{"formula": "tetragonal Ti₂Ni", "sg": "No. 139", "case": "(001) biaxial strain, ε = +2.4%", "xc": "DFT-PBEsol", "N(E) within ~0.2 eV of E_F [states/eV per atom]": 0.735, "average v_F [10⁵ m/s]": 3.508, "strain energy [meV atom⁻¹]": 8.793, "average of the two in-plane principal stresses (tension taken as positive) [GPa]": 4.739}
{"formula": "Cu3Au-type Pt₃In", "case": "ε_[111] = +0.75%, uniaxial", "xc": "DFT-HSE06", "N(E) within ~0.2 eV of E_F [states/eV per atom]": 0.594, "average v_F [10⁵ m/s]": 4.947, "strain energy [meV atom⁻¹]": 0.555, "uniaxial stress (+ tensile, − compressive) [GPa]": 1.613}
{"formula": "trigonal NbWSSe₃", "sg": "No. 156", "case": "under an applied pressure of 8 GPa", "xc": "DFT (LDA)", "N(E) within ~0.2 eV of E_F [states/eV per atom]": 0.460}
{"formula": "NiSnBiSb", "sg": "Pm", "xc": "DFT-PBEsol", "N(E) within ~0.2 eV of E_F [states/eV per atom]": 0.537}